DFT results

Formula	Symmetry	Case	Functional	Remark	Result	experimental value
Zr3Rh5	#65	-	r2SCAN	-	formation energy -0.86 eV atom⁻¹	-
Ag2As3	#12	electron transport	HSE06 + SOC	-	maximum PF/τ at 300 K with a Seebeck coefficient of at least 100 μV/K in magnitude 11 ×10¹⁰ W/(m K² s)	-
Sc2CoPt9	#123	-	r2SCAN	-	average volume of scandium atoms by Bader partitioning 9.0 Å^3; average volume of cobalt atoms by Bader partitioning 9.9 Å^3; average volume of platinum atoms by Bader partitioning 17.4 Å^3	-
Ca5Ir	Pnma	-	r2SCAN	-	elastic modulus c11 49.0 GPa; elastic modulus c12 18.8 GPa; elastic modulus c13 20.3 GPa; elastic modulus c22 42.6 GPa; elastic modulus c23 10.3 GPa; elastic modulus c33 41.5 GPa	-
Ni14CuGe	#38	-	r2SCAN	-	net magnetic moment μ 0.54 μB per atom	-
HfCu2Ag	#225	-	r2SCAN	-	optical absorption per unit volume of a small spherical particle in water between 400 and 700 nm 22 μm²/μm³; optical absorption per unit volume of a small spherical particle in water between 700 and 1350 nm 6.3 μm²/μm³	-
BaMg4Pd2	#136	-	r2SCAN	-	Ba 5p orbital occupancy per atom 6.0; band center ε_5p − EF of occupied Ba states -13.69 eV; Pd 4d orbital occupancy per atom 9.7; band center ε_4d − EF of occupied Pd states -2.94 eV	-
V2Pt3Zn	P4/mmm	-	r2SCAN	-	N(EF) with SOC 0.56 per eV per atom; spin-orbit-corrected cohesive energy E_coh 4.99 eV atom⁻¹	-
MgZrZn10	#47	-	r2SCAN	-	zz component of the Mg electric-field-gradient tensor in its principal axis system 1.10 ×10²¹ V/m²; electric field gradient asymmetry η at the magnesium nucleus 0.21; Mg quadrupolar coupling constant CQ (absolute value) 5.32 MHz; maximum magnesium nuclear quadrupole resonance (NQR) frequency 1.58 MHz; zz component of the Zr electric-field-gradient tensor in its principal axis system 3.19 ×10²¹ V/m²; electric field gradient asymmetry η at the zirconium nucleus 0.35	-
Ge3TeSe2	#11	-	GW (G0W0@HSE06)	-	computed band-gap energy 0.62 eV	-
FeMoO4	P-421m	-	r2SCAN+U	-	cell volume per atom 10.9 Å³ per atom	-
alpha-strontium metasilicate	#15	-	QSGW with the vertex	-	vertex-corrected QSGW band gap 9.23 eV; Eg^dir (QSGW + vertex) 9.29 eV	-
La2RhZn16	R3m	-	r2SCAN	-	bulk modulus K 90 GPa	-
AgCuBr6	P-1	-	r2SCAN+rVV10	-	computed band-gap energy 0.33 eV	-
Mg2LaPt2	#10	In substitutional on Mg, 1 in 12	HSE06	doubtful: it includes the strain energy of another functional's geometry	substitution energy 0.09 eV	-
C14 YMg2(0001) surface	#194	half a layer of Y termination above Mg and, on the other side, half a layer of Y termination above 3 Mg	r2SCAN	-	mean surface energy γ 1.09 J m-2; half the trace of the mean surface stress tensor (tensile positive) 0.5 N/m	-
Mg8Hg8Zn16TeSe31	Cm	-	HSEsol	-	computed band-gap energy 1.85 eV	-
Sn25Sb2S51	P3	-	HSE06+D3	-	net magnetic moment μ 0.00 μB per atom	-
MgPb2I6	C2/m	-	r2SCAN+rVV10	-	computed lowest direct band-gap energy E_dir 3.121 eV	-
KYVCl6	#163	-	r2SCAN + SOC	-	V orbital moment for magnetization along the c axis -0.024 μ_B; m_orb(V) for M ∥ [1 −1 0] -0.024 μ_B	-
CaCr3(BO3)4	#155	-	r2SCAN+U	-	net magnetic moment μ 0.40 μB per atom	-
SrLaCoO4	I4mm	-	r2SCAN+U	-	La quadrupolar coupling constant CQ (absolute value) 42.0 MHz; maximum lanthanum nuclear quadrupole resonance (NQR) frequency 9.01 MHz; zz component of the Co electric-field-gradient tensor in its principal axis system -0.58 ×10²¹ V/m²; electric field gradient asymmetry η at the cobalt nucleus 0.00; Co quadrupolar coupling constant CQ (absolute value) 5.85 MHz; maximum cobalt nuclear quadrupole resonance (NQR) frequency 1.25 MHz	-
AgCuRuF6	#102	-	r2SCAN	-	maximum sphere-projected spin moment 0.93 μ_B; relative energy of the lowest-lying non-altermagnetic spin structure (lowest altermagnet taken as zero) -25 meV per magnetic atom	-
zinc silicate-III	-	-	HSE06	-	computed band-gap energy 4.71 eV	Zn2SiO4 (willemite, R-3): band gap = 5.4 eV